When Tl4Ce3ScS8 (R-3m) is calculated with r²SCAN+rVV10 shifted to the HSE06 gap, the refractive index at 589 nm (across c) is 2.73 and the refractive index at 589 nm (along c) is 2.69.